Ag2Sn (C2/m) was studied in DFT-r2SCAN, where its mean Bader charge (Ag) equals -0.10 e and its mean Bader charge (Sn) equals 0.20 e.
orthorhombic lanthanum manganese silicide (LaMn$_2$Si$_3$) (#63) was studied in DFT-r2SCAN, where its mean Bader charge (La) equals 1.40 e, its mean Bader charge (Mn) equals 0.09 e and its mean Bader charge (Si) equals -0.53 e.
orthorhombic Fe-Co compound Fe$_5$Co$_3$ (#47) was studied in DFT-r2SCAN, where its mean Bader charge (Fe) equals 0.16 e and its mean Bader charge (Co) equals -0.26 e.
Within DFT-r2SCAN, trigonal C$_2$Sb$_2$Ti$_3$Zr (#156) is found to have a mean Bader charge (Zr) of 1.57 e, a mean Bader charge (Ti) of 1.52 e, a mean Bader charge (C) of -2.11 e and a mean Bader charge (Sb) of -0.95 e.